First-principles data

We ran DFT (r2SCAN) on trigonal Co1 Fe5 (P-3m1) and found that its interband ε2 (0.5 eV) is 31, its interband ε2 (0.75 eV) is 30, its interband ε2 (1 eV) is 22, its interband ε2 (1.25 eV) is 22, its interband ε2 (1.5 eV) is 22 and its interband ε2 (2 eV) is 20.